Calculated properties

Within r²SCAN with HSE06 band edges, C on O's site in Ba3P6O6N8 (P-3) (remark: further charges may be stable) is found to have a donor level (0/1+) above Ev of 1.41 eV, a donor level (0/1+) below Ec of 4.62 eV, an acceptor level (1-/0) above Ev of 2.75 eV, an acceptor level (1-/0) below Ec of 3.28 eV, a double acceptor level (2-/1-) above Ev of 3.61 eV and a double acceptor level (2-/1-) below Ec of 2.42 eV.
Within PBEsol, Pd5CuCd4 (P4/mmm, tetragonal) (+4.5% [110] uniaxial strain) is found to have an electronic DOS in a window of about ±0.2 eV centered on the Fermi energy of 0.316 states/eV per atom, an E_strain of 10.62 meV/atom and a uniaxial stress (tension positive) of 4.594 GPa.
Hf3Zr3PdSb2 (P-62m, hexagonal) was studied in HSE06, where its calculated bandgap energy equals 0.00 eV.
Within r²SCAN+U, BaNdFe2O5 (P4/mmm, tetragonal) is found to have a principal EFG component Vzz at the Ba site of 7.57 ×10²¹ V/m², a Ba-site field-gradient asymmetry parameter of 0.00, a magnitude of CQ(Ba) of 43.2 MHz, a highest NQR transition frequency for Ba of 21.6 MHz, a principal EFG component Vzz at the Fe site of -1.28 ×10²¹ V/m² and a Fe-site field-gradient asymmetry parameter of 0.00.
Within r2SCAN, Ca14LaMg (P4/mmm) is found to have a number of 5d electrons per lanthanum atom in filled states of 3.1, a mean energy of the filled lanthanum 5d states measured from the Fermi level of -0.77 eV and a number of 4f electrons per lanthanum atom in filled states of 0.038.
indium monotelluride (P63/mmc, hexagonal) was studied in HSE06+D3, where its net magnetization equals 0.00 μB/atom.
Within HSE06, AgNi2Te3 (P-3m1, trigonal) is found to have a calculated fundamental gap including spin–orbit effects of 0.00 eV.
NaTlGeO4 (Pnma, orthorhombic) was studied in r2SCAN, where its principal EFG component Vzz at the Na site equals 1.06 ×10²¹ V/m², its Na-site field-gradient asymmetry parameter equals 0.35, its magnitude of CQ(Na) equals 2.66 MHz, its highest NQR transition frequency for Na equals 1.36 MHz, its principal EFG component Vzz at the Tl site equals 18.1 ×10²¹ V/m² and its Tl-site field-gradient asymmetry parameter equals 0.75.
Within r2SCAN, δ-plutonium is found to have an average volume of plutonium atoms by Bader partitioning of 23.8 Å³.
Experimentally, NaInO2 (R-3m) has a = 3.235, c = 16.35 Å (CsCl2I type). sodium indate (R-3m, rhombohedral) was studied in AM05, where its a equals 3.246 Å and its unit cell dimension c equals 16.491 Å.
Within r2SCAN, Sc2HfP3 (C2/m, monoclinic) is found to have a N(EF) including spin-orbit coupling of 0.25 per eV per atom and an atomisation energy per atom including spin-orbit effects of 5.66 eV per atom.
I4/mcm Ta2Ni(110) on Cmc21 Ge2ON2(110) was studied in r²SCAN+rVV10, where its minimum interfacial distance equals 2.09 Å and its interface dipole barrier equals -0.749 eV.
Rb2TlZn2F7 (I4/mmm, tetragonal) was studied in r2SCAN, where its nearest-neighbour Zn–F distance equals 2.01 Å, its nearest-neighbour Rb–F distance equals 2.83 Å and its nearest-neighbour Tl–F distance equals 2.92 Å.
Within r2SCAN, LiMnOs3 (P-1, triclinic) is found to have a density of 14.14 g/cm³, an energy relative to the most stable decomposition products of 40 meV/atom, a cohesive energy of 5.84 eV per atom and a DOS at the Fermi level of 0.54 per eV per atom.
Within r2SCAN, SrCaBN2Cl (Pnma, orthorhombic) is found to have a density of 3.05 g/cm³, an energy relative to the most stable decomposition products of 12 meV/atom and a cohesive energy of 5.21 eV per atom.
Y4Ga2Ge5 (P2/m, monoclinic) was studied in r2SCAN, where its bulk modulus K equals 83 GPa.